Computed values

Calculations on Ga1 O4 Sb1 in I41md, No. 109 with DD-r2SCANH with spin-orbit coupling yield an excess of the least direct gap over the band gap by DD-r2SCANH of 0.00 eV.
Calculations on In1 Si1 Te3 in R-3, No. 148 with DD-r2SCANH with spin-orbit coupling yield an excess of the least direct gap over the band gap by DD-r2SCANH of 0.03 eV.
With DD-r2SCANH with spin-orbit coupling, we obtain for Ac1 Al1 Cl6 in C2, No. 5 an excess of the least direct gap over the band gap by DD-r2SCANH of 0.10 eV.
With DD-r2SCANH with spin-orbit coupling, we obtain for pyrochlore Lu2Ge2O7 in Fd-3m, No. 227 an excess of the least direct gap over the band gap by DD-r2SCANH of 0.19 eV.